Computed values

TiRb2Cl4Br2 (space group I4/mmm) by HSE06 hybrid DFT => cell volume V (18 atoms) 557.7 Å³